Computed values

When hexagonal Ca3 Ga1 N3 (P63/m) is calculated with r²SCAN+rVV10, the calculated smallest direct band-gap energy Eg,dir is 1.48 eV.
We ran r²SCAN+rVV10 on triclinic Hg2 Np1 O4 (P-1) and found that its calculated smallest direct band-gap energy Eg,dir is 1.36 eV and its calculated band gap with SOC is 1.08 eV.
We ran HSE on monoclinic Ge2 Na1 O6 Y1 (C2/c) and found that its calculated smallest direct band-gap energy Eg,dir is 5.49 eV and its calculated band gap with SOC is 5.43 eV.
We ran r²SCAN+rVV10 on RbNaMgCl4 (P21/m) and found that its calculated smallest direct band-gap energy Eg,dir is 5.58 eV.
We ran HSE on orthorhombic F7 In2 K1 (Immm) and found that its calculated smallest direct band-gap energy Eg,dir is 6.20 eV and its calculated band gap with SOC is 6.20 eV.
When orthorhombic B1 Ga1 Ni2 O5 (Pbam) is calculated with HSE, the calculated smallest direct band-gap energy Eg,dir is 4.83 eV.
When tetragonal Ag3 Ga2 In1 Se6 (I-4) is calculated with HSE, the calculated smallest direct band-gap energy Eg,dir is 1.23 eV.
When Cs2NaC6N9 (P63/m) is calculated with HSE, the calculated smallest direct band-gap energy Eg,dir is 5.75 eV and the calculated band gap with SOC is 5.73 eV.
When monoclinic Cr1 Fr1 P2 S7 (C2) is calculated with HSE, the calculated smallest direct band-gap energy Eg,dir is 3.16 eV and the calculated band gap with SOC is 3.10 eV.
When RbYbCoO3 (Cmcm) is calculated with r²SCAN+U, the calculated smallest direct band-gap energy Eg,dir is 0.53 eV and the calculated band gap with SOC is 0.50 eV.
When hexagonal Ca1 Sn1 Sr1 (P-62m) is calculated with r²SCAN, the calculated smallest direct band-gap energy Eg,dir is 0.16 eV and the calculated band gap with SOC is 0.13 eV.
We ran HSE on rhombohedral As1 Br6 Li1 Tl2 (R-3) and found that its calculated smallest direct band-gap energy Eg,dir is 3.54 eV, its calculated band gap with SOC is 3.18 eV and its calculated minimum direct band gap with spin-orbit coupling is 3.45 eV.